Calculated properties

Task: estimate the DFT-r2SCAN result for tetragonal Fe$_2$MgP$_2$ (I4/mmm, tetragonal).
Answer: nearest-neighbour Fe–P distance 2.20 Å and nearest-neighbour Mg–P distance 2.90 Å

Q: What does DFT-r2SCAN give for tetragonal Nb$_2$NiPt$_9$ (P4/mmm, tetragonal)?
A: The nearest-neighbour Nb–Pt distance is 2.70 Å, the closest Pt–Pt contact distance is 2.77 Å and the nearest-neighbour Ni–Pt distance is 2.78 Å.